With r2SCAN+U shifted to the HSE06 gap, we obtain for Na<sub>2</sub>VCl<sub>4</sub> (Cmmm) a refractive index n<sub>a</sub> at 589 nm of 1.64, an index of refraction along b at a wavelength of 589 nm of 1.66 and a n<sub>c</sub>(589 nm) of 1.67. Calculations on Ba<sub>2</sub>Bi<sub>2</sub>O<sub>2</sub>Te<sub>3</sub> (C2/m) with r2SCAN+rVV10 yield a root-mean-square displacement of Ba along one axis at 0 K of 0.040 Å, a root-mean-square displacement of Bi along one axis at 0 K of 0.036 Å, a root-mean-square displacement of O along one axis at 0 K of 0.062 Å and a root-mean-square displacement of Te along one axis at 0 K of 0.043 Å. Calculations on ScRuSn (P4/nmm) with r²SCAN yield a Sc 3d contribution to N(E<sub>F</sub>) in states per eV per Sc atom of 0.69, a Ru 4d contribution to N(E<sub>F</sub>) in states per eV per Ru atom of 0.51, a Sn 5s contribution to N(E<sub>F</sub>) in states per eV per Sn atom of 0.018 and a Sn 5p contribution to N(E<sub>F</sub>) in states per eV per Sn atom of 0.47. With HSE06+BSE, we obtain for Mg<sub>2</sub>PN<sub>3</sub> (Cmc2<sub>1</sub>) a lowest direct exciton binding energy of 0.784 eV, a 589 nm reflectivity of 12.70 % and a real refractive index (589 nm) of 2.107. With r²SCAN, we obtain for Ba<sub>3</sub>PdIn<sub>2</sub> (C2/c) a heat of formation of -0.54 eV per atom. With revPBE0, we obtain for AlNbO<sub>4</sub> (I4<sub>1</sub>md) (same cell size and shape as GaNbO<sub>4</sub>) a theoretical E<sub>g</sub> (direct) of 4.403 eV. With HSE, we obtain for B2 NiMn (Pm-3m) (+4.5% uniaxial strain along [001]) a mean density of states in a window of roughly ±0.2 eV centred on E<sub>F</sub> of 0.128 states/eV per atom, a spin polarization near E<sub>F</sub> of 99.88 %, a maximum local spin moment of 4.088 μ_B, an E(ε) − E(0) of 9.594 meV per atom and a uniaxial stress σ (positive in tension) of 5.755 GPa. With r²SCAN, we obtain for TiNiRh2 (P4/mmm) a C<sub>11</sub> of 347 GPa, a C<sub>12</sub> of 165 GPa, a C<sub>13</sub> of 181 GPa, a C<sub>33</sub> of 323 GPa, a C<sub>44</sub> of 151 GPa and a C<sub>66</sub> of 162 GPa. Calculations on CaMg<sub>5</sub> (F-43m) with r²SCAN yield a plasma frequency of 4.78 eV, an rms band velocity at the Fermi level of 7.48 ×10⁵ m/s and a ρλ of 17.4 ×10⁻¹⁶ Ω m². With r2SCAN+SOC, we obtain for conduction electrons in Rb<sub>2</sub>SnO<sub>2</sub> (P2<sub>1</sub>2<sub>1</sub>2<sub>1</sub>) a S at carrier concentration 1e+18 cm⁻³ and T = 300 K of -566 μV/K, a S at carrier concentration 1e+19 cm⁻³ and T = 300 K of -370 μV/K, a S at carrier concentration 1e+20 cm⁻³ and T = 300 K of -192 μV/K and a S at carrier concentration 1e+21 cm⁻³ and T = 300 K of -78 μV/K. With r²SCAN, we obtain for LaCu2Zn9 (I41/amd) a plasma frequency of 3.66 eV, an rms band velocity at the Fermi level of 5.81 ×10⁵ m/s, a ρλ of 23.4 ×10⁻¹⁶ Ω m², a minimum plasma frequency of 3.20 eV, a max. plasma freq. of 3.87 eV and a resistivity × MFP along the best axis of 20.7 ×10⁻¹⁶ Ω m². Calculations on RhPd<sub>14</sub>Cu (Amm2) with r²SCAN yield a nearest-neighbour Pd–Cu distance of 2.71 Å, a nearest-neighbour Rh–Pd distance of 2.71 Å and a closest Pd–Pd contact distance of 2.72 Å.